Compound	Space group	Method	Remark	Result
FeNi2Sn7	Fmm2	PBE	-	volume of the conventional unit cell 1645 Å³; number of atoms in the cell 80; volume per atom 20.56 Å³
C1 Si5	Imm2, no. 44	r²SCAN	-	volume of the conventional unit cell (Z = 2) 196.1 Å³
Ge1 N8 Si3 Sn2	Pm, no. 6	SevenNet-l3i5 (machine-learned potential)	-	volume of the conventional unit cell (14 atoms) 181.0 Å³
Cu1 N1 Sr2 Zn1	P4/mmm, no. 123	MACE-MPA-0 (machine-learned potential)	-	volume of the conventional unit cell (Z = 1) 112.3 Å³
Os1 Ru3 Sb8	C2/m, no. 12	PBEsol	-	volume of the conventional unit cell (24 atoms) 506.0 Å³
Ag2 Br6 Mo1	R-3, no. 148	r2SCAN+rVV10	-	volume of the conventional unit cell (hexagonal axes, Z = 3) 725.9 Å³
Hg1 Mg1 P4 Si2	I-4, no. 82	PBEsol	-	volume of the conventional unit cell (16 atoms) 332.8 Å³
Ge1 Si2 Ti2 Zr1	Cmmm, no. 65	PBEsol	-	volume of the conventional unit cell 188.8 Å³; number of formula units Z 2
palladium ditelluride	P-3m1, no. 164	MACE-MPA-0 (machine-learned potential)	-	volume of the conventional unit cell (3 atoms) 76.23 Å³
Pd1 Sn1	Pm-3m, no. 221	r²SCAN	-	volume of the conventional unit cell 37.18 Å³; number of formula units Z 1
Ge2 Hf2 Pd1 Pt1	Cm, no. 8	r²SCAN	-	volume of the conventional unit cell (12 atoms) 228.0 Å³
CrPdNi4	F-43m	HSEsol	not the ground state	volume of the conventional unit cell 289.4 Å³; number of formula units Z 4